r2SCAN predicts that the (10-1) surface of PdTe5 (P2/m) has an electron work function of 4.74 eV. r2SCAN gives the Ga4PdSr2Zn3 (001) surface (P-4m2, tetragonal) (top layer Ga, then PdZn) an electron work function of 4.30 eV. r2SCAN predicts that the (001) surface of Zr8C3N2 (C2/m) (ending in half a plane of C over 4 Zr) has an electron work function of 4.67 eV. r2SCAN+rVV10 predicts that the Se5Zr (041) surface (Cmcm, orthorhombic) (top layer Se, then half a layer of Se, Zr, Se, half a layer of Se, Se, Se, 2 Se and Se) has an electron work function of 5.14 eV.